We ran r²SCAN+U on Mn2O14P4Sr in P-1 and found that its root-mean-square displacement of Sr along one axis at 0 K is 0.045 Å, its root-mean-square displacement of Mn along one axis at 0 K is 0.039 Å, its root-mean-square displacement of P along one axis at 0 K is 0.040 Å and its root-mean-square displacement of O along one axis at 0 K is 0.059 Å.
We ran r²SCAN+U on Ca2CrO4Cl in Pbcm and found that its root-mean-square displacement of Ca along one axis at 0 K is 0.051 Å, its root-mean-square displacement of Cr along one axis at 0 K is 0.039 Å, its root-mean-square displacement of Cl along one axis at 0 K is 0.061 Å and its root-mean-square displacement of O along one axis at 0 K is 0.060 Å.
When W5Si3-type Cr5Si3 is calculated with r²SCAN, the root-mean-square displacement of Cr along one axis at 0 K is 0.039 Å and the root-mean-square displacement of Si along one axis at 0 K is 0.045 Å.
When PtSSe in C2/m is calculated with r²SCAN+rVV10, the root-mean-square displacement of Pt along one axis at 0 K is 0.029 Å, the root-mean-square displacement of Se along one axis at 0 K is 0.038 Å and the root-mean-square displacement of S along one axis at 0 K is 0.046 Å.
When Sn3Te4 in R-3m is calculated with r²SCAN+rVV10, the root-mean-square displacement of Sn along one axis at 0 K is 0.045 Å and the root-mean-square displacement of Te along one axis at 0 K is 0.043 Å.
When Ga4Yb in C2/m is calculated with r²SCAN, the root-mean-square displacement of Yb along one axis at 0 K is 0.043 Å and the root-mean-square displacement of Ga along one axis at 0 K is 0.047 Å.
When Hf7O16Sr2 in R-3 is calculated with r²SCAN, the root-mean-square displacement of Sr along one axis at 0 K is 0.037 Å, the root-mean-square displacement of Hf along one axis at 0 K is 0.027 Å and the root-mean-square displacement of O along one axis at 0 K is 0.053 Å.
We ran r²SCAN on cubic perovskite caesium magnesium fluoride and found that its root-mean-square displacement of Cs along one axis at 0 K is 0.037 Å, its root-mean-square displacement of Mg along one axis at 0 K is 0.053 Å and its root-mean-square displacement of F along one axis at 0 K is 0.062 Å.
We ran r²SCAN on Cd2NaP3Zn2 in R-3m and found that its root-mean-square displacement of Na along one axis at 0 K is 0.074 Å, its root-mean-square displacement of Cd along one axis at 0 K is 0.046 Å, its root-mean-square displacement of Zn along one axis at 0 K is 0.050 Å and its root-mean-square displacement of P along one axis at 0 K is 0.054 Å.
When cobaltite (cobalt arsenide sulfide) is calculated with r²SCAN, the root-mean-square displacement of Co along one axis at 0 K is 0.035 Å, the root-mean-square displacement of As along one axis at 0 K is 0.034 Å and the root-mean-square displacement of S along one axis at 0 K is 0.042 Å.
We ran r²SCAN on B2K2O6Zr in R-3m and found that its root-mean-square displacement of K along one axis at 0 K is 0.057 Å, its root-mean-square displacement of Zr along one axis at 0 K is 0.034 Å, its root-mean-square displacement of B along one axis at 0 K is 0.053 Å and its root-mean-square displacement of O along one axis at 0 K is 0.061 Å.
We ran r²SCAN on TaO2 in Pbca and found that its root-mean-square displacement of Ta along one axis at 0 K is 0.026 Å and its root-mean-square displacement of O along one axis at 0 K is 0.053 Å.
We ran r²SCAN+rVV10 on Sr5Sn2As6 in Pbam and found that its root-mean-square displacement of Sr along one axis at 0 K is 0.045 Å, its root-mean-square displacement of Sn along one axis at 0 K is 0.038 Å and its root-mean-square displacement of As along one axis at 0 K is 0.044 Å.
When βI-lithium cobalt orthosilicate is calculated with r²SCAN+U, the root-mean-square displacement of Li along one axis at 0 K is 0.080 Å, the root-mean-square displacement of Co along one axis at 0 K is 0.043 Å, the root-mean-square displacement of Si along one axis at 0 K is 0.042 Å and the root-mean-square displacement of O along one axis at 0 K is 0.055 Å.
When FeAl2B2 in P4/mbm is calculated with r²SCAN, the root-mean-square displacement of Fe along one axis at 0 K is 0.037 Å, the root-mean-square displacement of Al along one axis at 0 K is 0.046 Å and the root-mean-square displacement of B along one axis at 0 K is 0.054 Å.
When Mg2O8V3 in C2/m is calculated with r²SCAN+U, the root-mean-square displacement of Mg along one axis at 0 K is 0.053 Å, the root-mean-square displacement of V along one axis at 0 K is 0.039 Å and the root-mean-square displacement of O along one axis at 0 K is 0.054 Å.